First-principles data

compound	space group	functional	result
SrLaAu2	No. 123	r2SCAN meta-GGA	conventional cell volume 110.0 Å³; number of formula units Z 1; volume per atom 27.51 Å³
MoB3	R-3m	DFT (PBEsol)	conventional cell volume (hexagonal axes) 217.2 Å³; number of atoms in the cell 24
Mg2Zr2Ti	No. 139	EAM (force field)	conventional cell volume (10 atoms) 212.2 Å³; volume per atom 21.22 Å³
KLiIrCl6	P312	DFT (PBEsol)	conventional cell volume 234.2 Å³; number of atoms in the cell 9; volume per atom 26.02 Å³